{"formula": "Mn₂O₄Si olivine", "case": "neutral Mn vacancy (V_Mn), site 4a at 0 0 0, Mn-rich", "xc": "r²SCAN+U", "formation energy [eV]": 3.93}
{"formula": "F₆GaInMn", "sg": "P312", "xc": "HSE06", "calculated least direct gap [eV]": 4.74}
{"formula": "CdZn₃", "sg": "R-3m", "xc": "HSE06", "remark": "doubtful", "density of states within about 0.2 eV of the Fermi level [states/eV per atom]": 0.261, "mean Fermi velocity [10⁵ m/s]": 12.43}
{"formula": "Ca₃O₁₄Sb₃Y₂", "sg": "C2/m", "xc": "r2SCAN", "log moment slope with log volume": 0.18, "hydrostatic bulk modulus [GPa]": 143}
{"formula": "α-quartz SiO2", "sg": "P3221", "case": "As on Si's site next to Zr on Si's site", "xc": "r2SCAN", "remark": "the host may rearrange around As_Si–Zr_Si(-1)", "transition level above valence band (+1/-1) [eV]": 3.08}
{"formula": "GaIrTi₄", "sg": "C2/m", "case": "Mössbauer hyperfine parameters of 193Ir", "xc": "r2SCAN", "isomer shift against Ir metal (Ir) [mm/s]": 1.70}
{"formula": "Pb₅Pt₆Sn", "sg": "R32", "case": "-2.25% biaxial strain in the (0001) plane, other dimensions held", "xc": "PET-MAD-S 1.6 (machine-learned potential)", "lowest optical phonon at the zone centre (negative if imaginary) [cm⁻¹]": 56.10}
{"formula": "CrCsF₆", "sg": "R-3m", "xc": "r²SCAN+U", "mean Bader charge (Cs) [e]": 0.97, "mean Bader charge (Cr) [e]": 2.49, "mean Bader charge (F) [e]": -0.58}
{"formula": "Y4GeS3", "sg": "R-3m", "xc": "r²SCAN+rVV10", "formation energy [eV/atom]": -2.01}
{"formula": "Ir₂TiYZr", "sg": "I-4m2", "xc": "HSE06", "density of states within about 0.2 eV of the Fermi level [states/eV per atom]": 0.675}
{"formula": "Co₂Fe₇ (0001)", "sg": "P-3m1", "case": "7.3 Å film", "xc": "PBEsol+DMFT", "largest lasting moment of a d shell in the paramagnet [μB]": 2.677, "largest instantaneous moment of a d shell [μB]": 2.842}
{"formula": "As₃GeSi₂", "sg": "C2/m", "case": "Ge vacancy (V_Ge), in the growth that favours it most", "xc": "r²SCAN+rVV10 with HSE06 band edges", "remark": "further charges may be stable", "formation energy with Fermi level at valence band top (charge 0) [eV]": 1.90, "formation energy with Fermi level at valence band top (charge -1) [eV]": 2.71, "formation energy with Fermi level at valence band top (charge -2) [eV]": 3.83, "formation energy with Fermi level at valence band top (charge -3) [eV]": 5.32, "formation energy with Fermi level at valence band top (charge -4) [eV]": 6.86}